Computed values

Formula, Space group, System, Method, Remark, Result, experiment
K2OsTaO6, Fm-3m, -, r²SCAN, -, density ρ 7.39 g/cc; energy of cohesion 5.68 eV atom⁻¹, -
NaLi2, Fd-3m, -, GGA-PBE, -, density ρ 0.78 g/cc; ΔE vs. competing phases 38 meV atom⁻¹; energy of cohesion 1.39 eV atom⁻¹; D(EF) 0.48 per eV per atom, -
Ca2MoWO8, I-4, -, GGA-PBEsol, -, cell volume per atom 13 Å³ per atom, -
YNb4TcRu4, P4/m, -, r²SCAN, -, net magnetization 0.0 Bohr magnetons per atom, -
HfTiI8, P2, -, GW (G₀W₀@PBE), -, calculated band-gap energy 2.5 eV, -
BaCdO2, P4/mmm, -, GGA-PBEsol, doubtful: the cell and its end members may not have kept one structure, alloy formation enthalpy from the Fm-3m parent compounds CdO and BaO 174.7 meV atom⁻¹, -
TlSbS2, Cm, -, r²SCAN, -, net magnetization 0.0 Bohr magnetons per atom, -
CsBaSb4, Pm, -0.5% biaxial strain in the (100) plane, revPBE+D3(BJ), -, cell volume per atom 38 Å³ per atom, -
3C-SiC, F-43m, "+1% biaxial strain in the (001) plane, other dimensions held", GGA-PBEsol, -, calculated lowest direct band-gap energy E_dir 4.409 eV, "unstrained SiC (3C, F-43m): smallest direct gap 5.8 eV (X5v-X1c critical point transition, assigned with band calculation, reflectivity)"
ScCu2, I4/mmm, -, PET-OMAD-S (machine-learned potential), -, lowest zone-centre optic mode frequency (negative when imaginary) 163.3 cm⁻¹, -
MnPtO4, I41md, -, a study of an altermagnet's splitting in HSE06 (with r2SCAN+U's k-mesh correction), from a coarse k-mesh, mean AM spin splitting at the HSE06 level 0.074 eV, -
chalcopyrite MgSiN2, -, -, GGA-PBEsol, -, calculated band-gap energy 3.4 eV, MgSiN2 (Pna21): band gap 5.6 eV (X-ray emission and absorption)
Cu2C6N5H4Br, Cc, -, HSE06, -, calculated band-gap energy 2.4 eV, -
TlLuS2, R-3m, -, r2SCAN+rVV10, -, density ρ 7.49 g/cc; ΔE vs. competing phases -44 meV atom⁻¹; energy of cohesion 4.96 eV atom⁻¹, -
BaBeAs2, I4/mmm, -, "r2SCAN+rVV10, for the best-conducting or the mean polarisation", -, Epl of the lowest plasmon mode (best-conducting or average polarization) 12.94 eV, -
K3B6O10Br, R3m, -, GGA-PBE, -, net magnetization 0.0 Bohr magnetons per atom, -